First-principles data

- BaCu2EuP2 (P-3m1): r²SCAN net magnetic moment 7.0 μB per formula unit
- Br6OsRb2 (Fm-3m): HSEsol (remark: another spin order may be lower) net magnetic moment 2.00 μB per formula unit
- As2O (Pmn2_1): rev-vdW-DF2 net moment 0.00 μB/formula unit
- spinel CoCr2O4 (Fd-3m): r2SCANh total spin moment 3.00 μB/formula unit
- FeLaO3 (Cmcm): r²SCAN total magnetic moment 1.67 μB/formula unit
- KNH2 (P21/m): r2SCAN+D3 total magnetic moment per formula unit 0.00 μB
- MgS10Sc8Si (C2/m): r²SCAN magnetic moment per formula unit 0.00 μB
- Ge2SSe (R3m): HSE06 total spin moment per formula unit 0.00 μB
- Rb2MnGeS4 (I-42m): r²SCAN net moment 0.00 μB/formula unit
- SrIr2Al (R-3m): r²SCAN net magnetic moment 0.00 μB/formula unit
- Al2CuV (P4/mmm): r²SCAN (remark: the magnetic order is undecided) net moment per formula unit 0.00 μB
- As2Gd2Ni (P6_3/mmc): PBE+U (remark: other calculations of this phase find no net moment) net magnetic moment 14.21 μB per formula unit